First-principles data

Within r2SCAN+rVV10, Mg4Hg11NiS16 [Fmm2] is found to have a net moment of 0.00 μB/formula unit.